compound  symmetry  case  functional  remark  result
C11H7N5  Cc  -  r²SCAN+rVV10  -  mean Bader basin volume V_Bader of C 9.5 Å^3; mean Bader basin volume V_Bader of H 6.5 Å^3; mean Bader basin volume V_Bader of N 15.4 Å^3
SnRh2Ba2  C2/c  -  DFT-r2SCAN  metallic, and in good metals electrons carry most of the heat  B/G ratio 2.98; longitudinal acoustic velocity 3.34 km/s; transverse speed of sound 1.61 km/s; mean sound velocity vm 1.81 km/s; Debye temperature 180 K; κ_min 0.41 W m⁻¹ K⁻¹
NpO5S  C2/c  -  DFT-r2SCAN  -  Np-site μ_spin magnitude (incl. SOC) 2.37 μB; net spin magnetic moment including spin–orbit interaction 2.88 μB per formula unit
RuNiLaB2  I-4m2  -  DFT-r2SCAN  -  mean Bader effective charge QB of La 1.57 e; mean Bader effective charge QB of Ni -0.11 e; mean Bader effective charge QB of Ru -0.43 e; mean Bader effective charge QB of B -0.52 e
Ag2KSbS4  I-42m  -  DFT-HSE06  -  formation energy per atom -0.47 eV per atom
Hf2ZrTiSe8  P2/m  sheet, 2 layers  HISS+SOC  -  computed electronic band gap 0.95 eV
V2FeRuAs2  Pm  -  DFT-r2SCAN  -  energy above the convex hull 47 meV per atom; atomisation energy per atom 4.75 eV per atom; density 7.68 g/cm^3
CrCoO4  Pnma  -  DFT-HSE06  -  max abs(m) in Co atomic spheres 2.56 μB
ordered Mg0.8Cd0.2Te  P3m1  -  evGW0 from r²SCAN  -  minimum direct band gap (evGW0) 3.12 eV
TiCaTeO6  P312  Li-on-Ca substitution  DFT-HSE06  -  (-1/0) charge transition level above the VBM 0.82 eV; (-1/0) charge transition level below the CBM 3.47 eV
PbNaSI  R3m  -  r²SCAN+rVV10  -  E(VB) − E(VB−1) 0.57 eV
Rh3YSi2  Imma  -  DFT-r2SCAN  -  mean Bader effective charge QB of Y 1.81 e; mean Bader effective charge QB of Rh -0.99 e; mean Bader effective charge QB of Si 0.57 e
Mg2SrBa8  C2/m  -  DFT-r2SCAN  -  μ_Sr -0.06 μB; μ_Mg -0.04 μB
monoclinic Ga2O3  -  Mg-on-Ga substitution next to a Fe-on-Ga substitution  DFT-HSE06  -  (0/+1) charge transition level above the VBM 0.65 eV; (0/+1) charge transition level below the CBM 3.53 eV; (-1/0) charge transition level above the VBM 1.19 eV; (-1/0) charge transition level below the CBM 3.00 eV
AlFeTeO6  P-31c  -  r²SCAN+U  -  hydrostatic pressure coefficient of the energy gap 20.0 meV/GPa; computed ∂Eg/∂(ln V) -3.76 eV; computed volume deformation potential of the minimum direct band gap -3.76 eV; logarithmic volume derivative of the magnetic moment 0.00; bulk modulus 188 GPa
SnGa2Ni5  I4/mmm  -  DFT-r2SCAN  -  Fermi-level DOS including spin-orbit effects 0.48 per eV per atom